## Rb$_{2}$LiTiF$_{6}$ [No. 71]
r²SCAN+U shifted to the HSE06 gap results
direct absorption onset at α = 10 μm⁻¹: 7.94 eV
direct absorption coefficient at 589 nm: 0.00 per μm
ideal solar conversion efficiency of a 0.5 micron thick PV cell without phonon-assisted absorption: 0.3 %

## Ni15GaSb4 [P4/mmm]
r2SCAN results
DOS(E$_{F}$): 0.65 per eV per atom

## ScHf2Cu9 [C2/m], Au substituting for Cu (site 3 of 3), 1 in 27
r²SCAN+SOC results
remark: doubtful: it includes the strain energy of another functional's geometry
substitution energy: -0.35 eV

## C₈H₆BrNS [P2₁2₁2₁]
HSE06 results
calculated band gap: 2.99 eV

## Sr5CaAl2O8F2 [Fmm2], Al vacancy
r²SCAN with HSE06 band edges results
zero-phonon line (ZPL) for electron capture at q = -2: 3.77 eV
lattice relaxation energy for electron capture by the -2 charge state: 1.37 eV
avg. phonon energy (e⁻ capture at q = -2): 50 meV
S (Huang–Rhys, lower bound) for e⁻ capture at q = -2: 27.4
classical barrier for nonradiative electron capture in the -2 charge state: 1.06 eV
luminescence band maximum for radiative capture of an electron by the defect with charge -2: 2.41 eV

## Cs$_{2}$RbAmF$_{6}$ [No. 166]
HSE06 results
calculated band gap: 3.73 eV

## Ca2CrF8 [P-1]
r²SCAN+U results
effective DOS N$_{v}$ (T = 300 K): 1.6e+21 cm⁻³
VB1–VB2 splitting in the spin channel of the VBM: 0.27 eV
splitting between the highest spin-up and highest spin-down valence states: 0.76 eV

## AuRhS2 [P63/mmc]
N12 results
electron effective mass: 0.37 mₑ